First-principles data

Compound	Space group	Method	Result
Rb₇AuO₂I₂	Imm2, no. 44	r2SCAN+rVV10	absolute value of eQV_zz/h at the iodine nucleus 63.4 MHz; highest I NQR frequency 17.4 MHz
Sc-Ni-In compound Sc₂Ni₂In	Cmmm, no. 65	r2SCAN	absolute value of eQV_zz/h at the nickel nucleus 23.6 MHz; highest Ni NQR frequency 13.1 MHz; indium electric field gradient (Vzz) -16.7 ×10²¹ V/m²; asymmetry parameter of the electric field gradient at In 0.16; absolute value of eQV_zz/h at the indium nucleus 312 MHz; highest In NQR frequency 51.9 MHz
calcium nickel palladium antimonide Ca₂NiPd₃Sb₄	P4̄m2, no. 115	r2SCAN	absolute value of eQV_zz/h at the nickel nucleus 2.00 MHz; highest Ni NQR frequency 1.00 MHz
Ba-Sc-Mg-Bi compound Ba₂ScMg₂Bi₄	C2/m, no. 12	r2SCAN+rVV10	absolute value of eQV_zz/h at the scandium nucleus 7.27 MHz; highest Sc NQR frequency 1.50 MHz; magnesium electric field gradient (Vzz) 0.85 ×10²¹ V/m²; asymmetry parameter of the electric field gradient at Mg 0.01; absolute value of eQV_zz/h at the magnesium nucleus 4.07 MHz; highest Mg NQR frequency 1.22 MHz
Zn-Ga-Al compound Zn₂GaAl₆	C2/m, no. 12	r2SCAN	absolute value of eQV_zz/h at the gallium nucleus 28.0 MHz; highest Ga NQR frequency 15.0 MHz
SrCu₂SiSe₄	I222, no. 23	r2SCAN	absolute value of eQV_zz/h at the copper nucleus 40.3 MHz; highest Cu NQR frequency 20.3 MHz; silicon electric field gradient (Vzz) 0.28 ×10²¹ V/m²; asymmetry parameter of the electric field gradient at Si 0.17; selenium electric field gradient (Vzz) 23.5 ×10²¹ V/m²; asymmetry parameter of the electric field gradient at Se 0.56
calcium titanium oxide CaTi₂O₅	Pmmn, no. 59	r2SCAN	absolute value of eQV_zz/h at the titanium nucleus 10.6 MHz; highest Ti NQR frequency 2.17 MHz
Ca-La-Zn-In compound Ca₂LaZn₂In₂	R3̄m, no. 166	r2SCAN	absolute value of eQV_zz/h at the lanthanum nucleus 6.21 MHz; highest La NQR frequency 1.33 MHz; zinc electric field gradient (Vzz) 7.03 ×10²¹ V/m²; asymmetry parameter of the electric field gradient at Zn 0.00; absolute value of eQV_zz/h at the zinc nucleus 20.8 MHz; highest Zn NQR frequency 6.23 MHz